{"compound": "AgCuInAlTe4", "space_group": "I-4", "method": "HSE06+D3", "total magnetic moment per formula unit [μB]": 0.00}
{"compound": "Cs3Tl4Ca2Cl11", "space_group": "Imm2", "method": "r²SCAN+rVV10", "total spin moment per formula unit [μB]": 0.00}
{"compound": "Ca4YSb3", "space_group": "P-31m", "method": "DFT-r2SCAN", "total spin moment [μB/formula unit]": 0.00}
{"compound": "Cd3Mn3S2Se4", "space_group": "P-3m1", "method": "TM", "remark": "not the ground state", "magnetic moment per formula unit [μB]": 14.13}